Simulation summary

orthorhombic CaNiGe$_2$ (Cmcm) by r2SCAN => electrons per atom (filled shells, Ni 3d) 8.9, band centre from the Fermi level (filled shells, Ni 3d) -2.19 eV, electrons per atom (filled shells, Ge 4s) 1.5, band centre from the Fermi level (filled shells, Ge 4s) -8.86 eV, electrons per atom (filled shells, Ge 4p) 3.2, band centre from the Fermi level (filled shells, Ge 4p) -3.16 eV
YSc2AlO6 (R3) by PBEsol => mean electronic relative permittivity 4.156, long-wavelength refractive index (mean over directions) 2.039, birefringence (extraordinary less ordinary index) -0.060
hexagonal SrMgGe (P$\bar{6}$2m) by r2SCAN => permittivity at 633 nm (ε1) 6.0, permittivity at 633 nm (ε2) 35
monoclinic Eu$_2$Pt$_2$In (C2/c) by r2SCAN => bulk modulus 77 GPa
orthorhombic ZnPb$_3$O$_4$ (Pmm2) by LDA => lowest optical phonon at the zone centre (negative if imaginary) 48.73 cm⁻¹
hexagonal Sc$_2$AuC (P6$_3$/mmc) by r2SCAN => states at the Fermi level 0.50 per eV per atom
MoPt2-type WPt$_2$ by revTPSS => density of states within about 0.4 eV of the Fermi level 0.528 states/eV per atom
orthorhombic RbIBr$_3$ (Pmmn) by r2SCAN+rVV10 => theoretical band gap with spin-orbit coupling 0.00 eV